DFT results

r2SCAN predicts that Zr3FeIr2 (Cmmm, orthorhombic) has a volume per atom of 17.4 Å³/atom.

r2SCAN with HSE06's shift gives a-Ge25Se70S5 (at.%) (remark: a learned potential made the glass) a refractive index at 1550 nm of 2.380.

r2SCAN+rVV10 predicts that BaZnSb2 (Pnma, orthorhombic) has a wavelength of the dip in R(λ) of 560 nm and a R at the reflectance dip of 38 %.

HSE06 gives Ba2InMoO6 (I4/mmm, tetragonal) a computed energy band gap of 1.65 eV.

vdW-DF2 gives BaSrSi (F-43m, cubic) a Poisson's ratio (Voigt–Reuss–Hill average) of 0.284, a vL (polycrystal) of 3.446 km/s, a S-wave velocity of the polycrystalline material of 1.892 km/s and a Debye temperature derived from elastic moduli of 180.7 K.

r2SCAN gives olivine-type NaTbGeO4 (at 600 K) a lattice thermal conductivity of 2.2 W/mK, a monoisotopic lattice thermal conductivity of 2.2 W/mK, a lattice thermal conductivity of a polycrystal with 100 nm grains of 1.9 W/mK, a lattice component of thermal diffusivity of 0.81 mm²/s, a CV/V of 2.75 MJ/(m³ K) and a Cv-weighted anharmonic phonon linewidth as % of frequency of 4.9.

r2SCAN+rVV10 gives TlCuZrTeS2 (Cmcm) a Fermi-level DOS projected onto Tl 6s orbitals (per eV per Tl atom) of 0.001, a Fermi-level DOS projected onto Tl 6p orbitals (per eV per Tl atom) of 0.042, a Fermi-level DOS projected onto Cu 3d orbitals (per eV per Cu atom) of 0.029, a Fermi-level DOS projected onto Zr 4d orbitals (per eV per Zr atom) of 0.18, a Fermi-level DOS projected onto Te 5s orbitals (per eV per Te atom) of 0.001 and a Fermi-level DOS projected onto Te 5p orbitals (per eV per Te atom) of 0.12.

r2SCAN gives TaCoRu2 (P4/mmm, tetragonal) a Co–Ru nearest-neighbor distance of 2.68 angstrom and a Ta–Ru nearest-neighbor distance of 2.68 angstrom.

r2SCAN shifted to the HSE06 gap gives Li5PS4F2 (Amm2) a static index of refraction (electronic only) of 2.03, an ε_inf of 4.13, a refractive index at 589 nm of 2.10, a long-wavelength Δn of 0.008, a Δn at 589 nm of 0.010 and an Abbe number Vd of 21.

r2SCAN and r2SCAN+rVV10 gives ordered CdSe0.75S0.25 (Pmn21, orthorhombic) (remark: signs depend on the cell's orientation) a linear EO (Pockels) coefficient r33 of 3.72 pm/V, a linear EO (Pockels) coefficient r23 of -1.82 pm/V, a linear EO (Pockels) coefficient r13 of -1.78 pm/V, a linear EO (Pockels) coefficient r51 of -1.73 pm/V and a linear EO (Pockels) coefficient r42 of -1.73 pm/V.

r2SCAN predicts that Ba2Rh2Al (R-3m, rhombohedral) has a computed energy band gap of 0.00 eV.

HSE06+D3(BJ) gives OsHBr6 (C2/m) (at 8 GPa) a magnetization M of 0.00 μB/atom.

HSE06 gives a gallium vacancy in Zr2Pt2GaSb (I-42d, tetragonal) a (2−/3−) CTL above the VBM of 1.07 eV and a (2−/3−) CTL below the CBM of 0.33 eV.

When SmAlO3 (Pnma) is measured, the shear modulus is 123 GPa (perovskite, isotropic aggregate). PBE gives SmAlO3 (Pnma, orthorhombic) a modulus of elasticity in shear (isotropic) of 110 GPa, an effective isotropic Young modulus Y of 273 GPa, an effective isotropic Poisson ratio of 0.246, a c11 of 269 GPa, a c12 of 106 GPa and a c13 of 106 GPa.

r2SCAN predicts that V2Ni5Ru (Pbam, orthorhombic) has an interband part of Im ε(ω) at a photon energy of 3 eV of 26 and an interband part of Im ε(ω) at a photon energy of 5 eV of 6.9.

r2SCAN predicts that GaB2N3 (P3m1, trigonal) has a mass density of 4.831 g/cm³, an average nearest-neighbor distance ⟨dNN⟩ of 1.593 angstrom, a cell length a of 2.774 angstrom, a cell parameter along the c axis of 6.880 angstrom and a mean radius of the first coordination shell around the nitrogen site of 1.643 angstrom.

r2SCAN gives MgMoN2 (P63/mmc) an E_form of the lowest-energy stoichiometric antisite pair of 5.75 eV.

r2SCAN+rVV10 gives ordered AuI0.25Cl0.75 (Cmm2, orthorhombic) a n(Au 5d) per atom summed over filled states of 9.6, a barycentre of the filled part of the Au 5d band referenced to the valence band edge Ev of -3.46 eV, a n(I 5p) per atom summed over filled states of 5.1, a barycentre of the filled part of the I 5p band referenced to the valence band edge Ev of -2.97 eV, a n(Cl 3p) per atom summed over filled states of 5.4 and a barycentre of the filled part of the Cl 3p band referenced to the valence band edge Ev of -4.37 eV.

r2SCAN gives La3Rh2Zn (P4/mmm, tetragonal) a volume per atom of 24.1 Å³/atom.

r2SCAN+rVV10 predicts that Ba2YNpS6 (P21/c, monoclinic) has a largest magnetic moment from the spin density integrated over an atomic sphere of 2.32 μ_B.

r2SCAN predicts that Ca7Zr(BO3)6 (R-3, rhombohedral) has a magnetization M of 0.00 μB/atom.

r2SCAN+U+rVV10 gives K3Tl3MnBr8 (R-3m, rhombohedral) a depth of the other spin channel's band edge below the valence band maximum of 0.02 eV and a spin splitting between the conduction band edges of 0.02 eV.

r2SCAN+rVV10 gives B1 TbTe (100)/cubic LaSe (100) a W_sep of 1.13 J m-2, a shortest interfacial contact distance of 2.86 angstrom and an interfacial contact potential of 1.05 eV.

r2SCAN with HSE06 band edges gives interstitial nitrogen in Mg3MoN4 (Pmn21, orthorhombic) (remark: further charges may be stable) a number of unpaired electrons in the +3 charge state of 0.00, a number of unpaired electrons in the +2 charge state of 1, a number of unpaired electrons in the +1 charge state of 0.00, a number of unpaired electrons in the 0 charge state of 1, a number of unpaired electrons in the -1 charge state of 0.00 and a number of unpaired electrons in the -3 charge state of 0.00.

r2SCAN gives SrPuO2Cl (P21/m, monoclinic) a formation energy relative to the convex hull of 89 meV/atom, a cohesive energy of the solid of 5.50 eV/atom, a mass density of 6.10 g/cm³ and a spin-orbit-corrected formation energy per atom of -3.081 eV/atom.

HSE06 predicts that TlAg2F6 (P21/c, monoclinic) has a computed band gap in one spin channel of 3.01 eV.

r2SCAN+rVV10 gives C6H15Cl3N3Sc (P21/m) a conduction-band density-of-states effective mass of 20 m_0, a CB effective density of states at 300 K of 2.2e+21 cm^-3, an energy difference between the first and second conduction bands of 0.00 eV, an effective hole mass of 5.2 m_0, a density-of-states mass md* for holes of 7.3 m_0 and an effective density of states in the valence band at 300 K of 4.9e+20 cm^-3.

r2SCAN gives LiYbPb (P-6m2, hexagonal) a product of resistivity and electron mean free path along the least favourable axis of 91.8 ×10⁻¹⁶ Ω m².

r2SCAN gives Sr5LaN4 (C2/m, monoclinic) a volume per atom of 24.1 Å³/atom.

r2SCAN+rVV10 gives Li2CeThTe4 (P2/m, monoclinic) a Fermi-level DOS including spin-orbit effects of 0.56 per eV per atom.

r2SCAN gives Y2Pt3ZnSn4 (P-4m2, tetragonal) a product of resistivity and electron mean free path along the least favourable axis of 23.0 ×10⁻¹⁶ Ω m².

r2SCAN predicts that K2Ge2O3 (I213, cubic) has a volume per atom of 18.4 Å³/atom.